Calculated properties

* Ag4Cu (#71): SevenNet-l3i5 (machine-learned potential) unit cell volume (10 atoms) 169.1 Å³
* GaCuGe (#129): PET-MAD-S 1.6 (machine-learned potential) volume of the conventional unit cell 98.59 Å³, number of atoms in the cell 6
* neodymium dititanate (#139): r²SCAN volume of the unit cell 293.3 Å³, number of atoms in the cell 22
* CaBi2Ta2O9 (Cmc21): r²SCAN unit-cell volume 749.3 Å³, number of formula units Z 4, volume per atom 13.38 Å³
* Hf2SrN3 (#164): r²SCAN unit-cell volume (Z = 1) 79.44 Å³, volume per atom 13.24 Å³
* V4TaN5 (#187): GGA-PBEsol unit cell volume (Z = 1) 88.73 Å³
* pyrite-type magnesium fluoride: r²SCAN cell volume (12 atoms) 120.2 Å³
* ZnMgO2 (#33): GGA-PBEsol cell volume V 189.7 Å³, number of atoms in the cell 16
* Pd6BAs2 (#14): r²SCAN unit cell volume 269.1 Å³, number of atoms in the cell 18
* Sn2GeMgSe4 (#6): r2SCAN+rVV10 unit cell volume 199.7 Å³, number of formula units Z 1, volume per atom 24.96 Å³
* Bi25O24Cl27 (#6): r2SCAN+rVV10 unit cell volume 1579 Å³, number of atoms in the cell 76, volume per atom 20.77 Å³
* TiHgNa2O4 (#13): r²SCAN cell volume (16 atoms) 198.9 Å³
* Co3AlSnS2 (R-3m): GGA-PBEsol cell volume (hexagonal axes) 296.6 Å³, number of atoms in the cell 21
* Mn11SiO24 (#47): r2SCAN+U volume of the conventional unit cell 328.3 Å³, number of atoms in the cell 36
* HgPb4S5 (R-3m): DFT-LDA unit cell volume (hexagonal axes, 30 atoms) 725.8 Å³
* hafnium tetrachloride (#13): optB88-vdW cell volume (10 atoms) 258.3 Å³